DFT results

tetragonal CrNi$_6$Al [#123]
functional: MS0
density of states within about 0.2 eV of the Fermi energy: 0.768 states/eV per atom
degree of spin polarisation around E$_F$: -10.53 %
highest spin moment of any atom: 2.194 μB

orthorhombic LiTl$_2$SrBr$_5$ [#36]
functional: r2SCAN+rVV10
calculated smallest valence-to-conduction band separation at the same k-point: 3.42 eV
calculated E$_g$ (with SOC): 3.10 eV

K2HgSnS4 [C2]
functional: r2SCAN+rVV10
energy separation between the two highest valence bands: 0.30 eV

monoclinic AcY$_2$Tl$_3$Te$_6$ [#12]
functional: r2SCAN meta-GGA
mean atomic volume: 36.9 Å³/atom

ScPt2In7 [I4/mmm]
functional: r2SCAN meta-GGA
imaginary part of the dielectric constant due to interband transitions at 0.5 eV: 112
imaginary part of the dielectric constant due to interband transitions at 0.75 eV: 83
imaginary part of the dielectric constant due to interband transitions at 1 eV: 40
imaginary part of the dielectric constant due to interband transitions at 1.25 eV: 22
imaginary part of the dielectric constant due to interband transitions at 1.5 eV: 18
imaginary part of the dielectric constant due to interband transitions at 2 eV: 21

monoclinic Na$_{12}$(CN$_2$)$_5$ [#12]
functional: r2SCAN+rVV10
mean atomic volume: 14.1 Å³/atom

orthorhombic Ca$_3$Pd$_3$Ge$_2$ [#62]
functional: r2SCAN meta-GGA
bulk modulus: 67 GPa

orthorhombic TlCuPaTe$_3$ [#63]
functional: r2SCAN+rVV10
net magnetization: 0.00 μB per atom

tetragonal YPdAg$_2$ [#139]
functional: r2SCAN meta-GGA
real part of the dielectric function at 633 nm: -0.27
ε$_2$ at 633 nm: 16

monoclinic Cs$_2$Sc$_2$TiSe$_6$ [#12]
functional: r2SCAN+rVV10
hole eff. mass (a direction): 0.33 m₀
hole effective mass along b: 0.33 m₀
effective mass of holes along c*: 26 m₀

orthorhombic Sr$_2$SnSeS$_3$ [#40]
functional: r2SCAN and r2SCAN+rVV10
refractive index n$_a$ (E ∥ a): 2.209
refractive index for light polarized along the b axis: 2.237
refractive index for polarisation parallel to the c-axis: 2.260

orthorhombic Ba$_2$Pt$_2$Cu [#71]
functional: r2SCAN meta-GGA
N(E$_F$) with SOC: 0.36 per eV per atom

orthorhombic CdBeS$_2$ [#33]
functional: r2SCAN meta-GGA
G-modulus: 34.5 GPa
Young's modulus: 90.0 GPa
ν: 0.30
mass per unit volume: 4.03 g/cm^3
K: 76.2 GPa
elastic anisotropy (universal index): 0.19

CsCN [Pmmn]
functional: MACE-MPA-0 (machine-learned potential)
minimum optical phonon frequency ω$_{min}$ at the Γ point (imaginary modes negative): 33.40 cm⁻¹

monoclinic barium disilicate [#15]
functional: r2SCAN shifted to the HSE06 gap
direct absorption onset at α = 1 μm⁻¹: 6.90 eV
calculated blueshift of the absorption onset from the bandgap: 0.33 eV
direct absorption onset at α = 10 μm⁻¹: 8.14 eV
absorption coefficient at 589 nm from direct transitions: 0.00 per μm
photovoltaic efficiency limit of a 0.5 μm film from direct optical transitions: 0.0 %

monoclinic FeRh$_2$Se$_4$ [#12]
functional: r2SCAN meta-GGA
B/G: 2.16
speed of sound (longitudinal): 4.24 km/s
S-wave velocity V$_S$: 2.27 km/s
Debye sound velocity v$_D$: 2.53 km/s
T$_{Debye}$: 282 K
minimum lattice thermal conductivity: 0.68 W/(m K)

triclinic C$_{14}$H$_4$S$_{12}$ [#2]
functional: r2SCAN+rVV10
average C Bader charge: -0.25 e
average H Bader charge: 0.12 e
average S Bader charge: 0.25 e

monoclinic YMnInSe$_3$ [#11], at 300 K
functional: r2SCAN+rVV10
intragranular κ$_{lat}$ along the a axis (grain size 100 nm): 0.33 W/(m K)
intragrain lattice thermal conductivity along b for a grain size of 100 nm: 0.89 W/(m K)
c-axis lattice thermal conductivity of a single 100 nm grain: 0.39 W/(m K)

rhombohedral Cs$_2$NiU$_3$O$_{12}$ [#166]
functional: r2SCAN with spin–orbit coupling
valence-band spin splitting: 0.00 meV
k-linear spin-splitting coefficient of the valence band: 0.00 eV Å
CB spin splitting: 0.00 meV
spin-splitting strength α in the conduction band: 0.00 eV Å

orthorhombic CsNbB$_2$O$_6$ [#31]
functional: r2SCAN meta-GGA
bulk modulus: 57 GPa

orthorhombic CsTaB$_2$O$_6$ [#31], N-for-O substitution, site 2a at 0 0.48 0.74
functional: r2SCAN with HSE06 band edges
zero-phonon line for hole capture in charge state -1: 2.48 eV
relaxation energy for hole capture in charge state -1: 1.35 eV
average phonon energy ⟨ħω⟩ for hole trapping at a defect of charge -1: 94 meV
classical barrier ΔE$_b$ for non-radiative hole capture in the -1 charge state: 0.24 eV
peak emission energy E$_{em}$ for hole capture at charge -1 (if radiative): 1.14 eV
emission FWHM at 300 K for hole capture in charge state -1: 0.86 eV

tetragonal ordered TaW$_{0.8}$Mo$_{0.2}$ [#123]
functional: r2SCAN meta-GGA
R(450 nm): 49 %
R(550 nm): 48 %
R(633 nm): 54 %
R(650 nm): 56 %

monoclinic Sr$_4$Bi$_2$O [#11], n-type carriers
functional: r2SCAN with spin–orbit coupling
remark: The undoped crystal's own electrons and holes change the coefficient by 10 μV/K or more up to 10¹⁸ per cm³ at 600 K and up to 10¹⁹ at 900 K, and the second set's often at heavier doping and lower temperature too. Those values hang on the gap, and on giving electrons and holes the same relaxation time. r2SCAN usually makes a gap too narrow. HSE06 gives these bands a gap of 0.14 eV
thermopower S with 1e+18 carriers/cm³ at 900 K: -114 μV K⁻¹
thermopower S with 1e+19 carriers/cm³ at 900 K: -164 μV K⁻¹
thermopower S with 1e+20 carriers/cm³ at 900 K: -122 μV K⁻¹

walstromite (BaCa$_2$Si$_3$O$_9$), p-type transport
functional: HSE06 with spin–orbit coupling
thermopower S with 1e+18 carriers/cm³ at 300 K: 730 μV K⁻¹
thermopower S with 1e+19 carriers/cm³ at 300 K: 532 μV K⁻¹
thermopower S with 1e+20 carriers/cm³ at 300 K: 332 μV K⁻¹
thermopower S with 1e+21 carriers/cm³ at 300 K: 121 μV K⁻¹